We ran r2SCAN, for the best-conducting or the mean polarisation on CsBa7Ta4Nb4O24 (space group #99) and found that its E_pl of the lowest plasmon mode (best-conducting or average polarization) is 2.09 eV.
When Fe11Ti5O24 (space group #1) is calculated with r2SCAN+U shifted to the HSE06 gap, the calculated excess of the optical onset over the energy gap is 0.07 eV, the direct absorption onset at α = 10 μm⁻¹ is 1.77 eV, the 589 nm absorption coefficient due to k-conserving transitions is 3.6 per μm and the theoretical maximum power conversion efficiency of a 0.5 μm thick solar cell from direct absorption is 29.1 %.
We ran DFT (r2SCAN) on NaPd3Ge2 (space group Imma) and found that its formation enthalpy is -0.50 eV atom⁻¹.
We ran DFT (PBEsol) on InGaPBi (space group #156) (keeping the InGaPSb lattice) and found that its lowest optical phonon frequency at Γ (imaginary shown as negative) is 26.17 cm-1.
When α-LiAlO2 is calculated with DFT (r2SCAN), the C11 is 441 GPa, the C12 is 92.9 GPa, the C13 is 29.5 GPa, the C33 is 274 GPa, the C44 is 69.9 GPa and the C14 is -28.1 GPa.
We ran DFT (PBEsol) on the (110) surface of orthorhombic BaVS3 (slab thickness = 23.0 Å) and found that its average nearest-neighbour interatomic distance is 2.442 Å, its distance between the top and bottom atomic planes of the slab is 21.04 Å and its minimum nearest-neighbour distance is 2.194 Å.
When CoO2 (space group #58) is calculated with r2SCAN+U, the solar-weighted absorptance of an optically thick sample is 64 %, the light transmittance τ_v of a 10 nm layer is 55 %, the width of the hyperbolic region is 0.00 eV and the absorptive part ε_2 of the interband dielectric function averaged from 800 to 2500 nm is 12.
When AgBSe2 (space group #9) (at 2 GPa) is calculated with hybrid DFT (HSE06), the lowest optical phonon frequency at Γ (imaginary shown as negative) is 30.55 cm-1.
We ran DFT (LDA) on CsYCdCl6 (space group #149) and found that its elastic modulus C33 is 9.80 GPa, its elastic modulus C44 is 8.07 GPa, its Poisson's ratio (Voigt–Reuss–Hill average) is 0.342, its polycrystalline P-wave velocity is 2.559 km/s, its aggregate shear-wave velocity V_S is 1.256 km/s and its Debye temperature from elastic constants is 132.2 K.
When Na2HfCl6 (space group #148) is calculated with r2SCAN+rVV10, the occupation n_5d per Hf atom is 2.4, the occupation n_3p per Cl atom is 5.5 and the centre of gravity of the occupied Cl 3p states with respect to the top of the valence band is -1.33 eV.
When Y2Fe2Al (space group #127) is calculated with DFT (r2SCAN), the m(Y) is -0.22 μB, the m(Fe) is 2.50 μB and the m(Al) is -0.07 μB.
We ran DFT (r2SCAN) on orthorhombic CaHfO3 (space group Pnma) (at 300 K) and found that its a-axis lattice thermal conductivity is 4.4 W m-1 K-1, its κ_lat (b axis) is 5.0 W m-1 K-1 and its lattice thermal conductivity along [001] is 5.2 W m-1 K-1.
We ran r2SCAN+rVV10 on BaSrZrS4 (space group I4mm) and found that its band gap pressure coefficient is -27.6 meV/GPa, its calculated change in band gap per unit volumetric strain is 1.76 eV, its calculated hydrostatic deformation potential of the lowest direct gap (dE/d ln V) is 2.13 eV and its bulk modulus is 63.8 GPa.
When the Al(C)-Be(C) complex in diamond (C) is calculated with hybrid DFT (HSE06), the (+/0) donor level above the valence band is 0.56 eV, the (+/0) donor level below the conduction band is 4.75 eV, the (0/-) acceptor level above the valence band is 1.25 eV and the (0/-) acceptor level below the conduction band is 4.05 eV.
When the (012) surface of HfNbC (space group #31) is calculated with DFT (r2SCAN), the specific surface energy is 2.53 J/m².
When Cs2U3RuO12 (space group #166) is calculated with DFT (r2SCAN), the formation enthalpy is -2.77 eV atom⁻¹.
We ran r2SCAN+rVV10 on SrZnO2(100)/Al4SiC4(10-10) and found that its interfacial work of separation is 1.86 J/m², its shortest interatomic distance across the interface is 1.73 Å and its interface dipole is -0.667 eV.
We ran DFT (r2SCAN) on ScMg2In4 (space group #65) and found that its scandium electric field gradient (V_zz) is 1.07 ×10²¹ V/m², its EFG asymmetry (Sc) is 0.78, its modulus of the scandium nuclear quadrupole coupling e²Qq/h is 5.71 MHz, its highest Sc NQR frequency is 1.14 MHz, its magnesium electric field gradient (V_zz) is 0.38 ×10²¹ V/m² and its EFG asymmetry (Mg) is 0.19.
When Al2NP (space group #160) (at 6 GPa) is calculated with LC-ωPBE (remark: doubtful), the calculated minimum direct band gap is 5.324 eV.
When WCrP2 (space group #26) is calculated with DFT (r2SCAN), the calculated E_g^SOC is 0.00 eV.
We ran r2SCAN+SOC on Cr2CAs (space group #194) and found that its m_orb(As) for M ∥ a is 0.001 μB.
We ran DFT (r2SCAN) on ScHf2Ge2 (space group #127) and found that its m(Sc) is 0.17 μB and its m(Hf) is 0.11 μB.
We ran r2SCAN+SOC on electrons in Na8SnSi6O18 (space group #166) and found that its maximum power factor per unit relaxation time (PF/τ) at 300 K is 2.9 ×10¹⁰ W/(m K² s), its maximum power factor per unit relaxation time (PF/τ) at 600 K is 7.9 ×10¹⁰ W/(m K² s) and its maximum power factor per unit relaxation time (PF/τ) at 900 K is 14 ×10¹⁰ W/(m K² s).
We ran DFT (PBEsol) on Ba3La (space group #25) and found that its electrical resistivity at 300 K is 137.0 μΩ·cm.